* tetragonal RuPdPt2 (space group P4/mmm, no. 123): r2SCAN mean imaginary dielectric constant ε₂ due to interband transitions at wavelengths of 800 to 2500 nm 96
* monoclinic Ca2RhGe2 (space group C2/m, no. 12): r2SCAN mean imaginary dielectric constant ε₂ due to interband transitions at wavelengths of 800 to 2500 nm 20
* tetragonal Sc2VInC (space group P4/mmm, no. 123): r2SCAN mean imaginary dielectric constant ε₂ due to interband transitions at wavelengths of 800 to 2500 nm 19
* orthorhombic Ca2CoRh2Ir2B4 (space group Fmmm, no. 69): r2SCAN mean imaginary dielectric constant ε₂ due to interband transitions at wavelengths of 800 to 2500 nm 21